Calculated properties

At the r²SCAN level, La4MgSi3O13 [P63] (at 600 K) shows a cubic forces at classical thermal displacements percent of harmonic of 20, a four phonon percent of heat carrying phonons scattering of 17 and a tunnelling percent of conductivity of 59. According to r2SCAN+U+rVV10, monoclinic CoNaKBr4 [P2_1/m] has an electron density of states mass of 15 m_e, an effective density of conduction states at 300 K of 1.4e+21 per cm³, a distance to the next conduction band of its spin of 0.00 eV, a hole mass of 6.5 m_e, a hole density of states mass of 8.1 m_e and an effective density of valence states at 300 K of 5.7e+20 per cm³. According to PET-OMAD-S (machine-learned potential), cubic SnPtZr [F-43m] ([001] axis strained uniaxially by -1.5%) has an energy relative to the unstrained cell of 2.082 meV/atom and a uniaxial stress, positive in tension of -2.146 GPa. According to r²SCAN, orthorhombic zinc orthostannate [Cmmm] (calculated at 300 K) has a lattice thermal conductivity of 13 W/(m K), an isotopically pure lattice thermal conductivity of 13 W/(m K), a lattice thermal conductivity in 100 nm grains of 8.1 W/(m K), a lattice thermal diffusivity of 4.7 mm²/s, an isochoric heat capacity of 2.77 MJ/(m³ K) and a heat capacity weighted anharmonic linewidth percent of frequency of 2.4. According to r²SCAN, hexagonal Ga3IrRu2Zr3 [P-62m] has a volume of 17 Å³ per atom. At the r²SCAN level, orthorhombic Tb2O5C [Cmcm] shows a hole mass (along c) of 1.1 m_e, a hole mass (along b) of 2.0 m_e and a hole mass (along a) of 3.1 m_e. At the LDA level, a film, in (001) orientation, of PtCo (~7 Å thick) shows a density of states within about 0.2 eV of the Fermi level of 1.306 states/eV per atom, a spin polarisation near the Fermi level of -42.82 % and a largest spin moment on one atom of 1.747 μB. According to GGA-PBEsol, P substituting for Se (site 3 of 3) in Li2Ta2Se3S [P3m1] (1 in 12) has a substitution energy of 0.7 eV. At the r²SCAN level, monoclinic ScLu15O24 [C2] shows a rms displacement along one axis at 298 K (Lu) of 0.060 Å, a rms displacement along one axis at 298 K (Sc) of 0.063 Å and a rms displacement along one axis at 298 K (O) of 0.072 Å. According to r²SCAN, orthorhombic AuCuCoLa2 [Cmcm] has a nearest neighbours (Co–Co) of 2.33 Å, a nearest neighbours (Co–Cu) of 2.41 Å, a nearest neighbours (Cu–Au) of 2.66 Å and a nearest neighbours (La–Co) of 2.83 Å. At the HSE level, MgZn5Se4Te2 [P3m1] shows a mean electron effective mass of 0.15 electron masses. According to GGA-PBEsol, AuCuInGaTe4 [I-4] has a lattice constant a of 6.196 Å, a lattice constant c of 12.30 Å, a density of 6.722 g/cm³, a mean distance to the nearest neighbour of 2.612 Å and a mean distance from Te to its 4 nearest neighbours of 2.680 Å. At the GGA-PBEsol level, orthorhombic ordered TaW0.5Mo0.5P2 [Amm2] shows a volume of 15 Å³ per atom. According to r2SCAN+SOC, negative charge carriers (e⁻) in monoclinic AuSr2P [P2_1/m] (remark: The undoped crystal's own electrons and holes change the coefficient by 10 μV/K or more up to 10¹⁸ per cm³ at 900 K, and the second set's often at heavier doping and lower temperature too. Those values hang on the gap, and on giving electrons and holes the same relaxation time. r2SCAN usually makes a gap too narrow. HSE06 gives these bands a gap of 1.18 eV) has a highest power factor over relaxation time (300 K) of 8.1 ×10¹⁰ W/(m K² s), a highest power factor over relaxation time (600 K) of 23 ×10¹⁰ W/(m K² s) and a highest power factor over relaxation time (900 K) of 43 ×10¹⁰ W/(m K² s). At the PET-OMat-S (machine-learned potential) level, tetragonal In2SeBr4 [I4/mmm] shows a formation energy of -0.6 eV per atom. At the rev-vdW-DF2 level, Sr3BaS4 [Pm-3m] (remark: without LO-TO splitting) shows a highest zone-center phonon frequency of 234 cm⁻¹.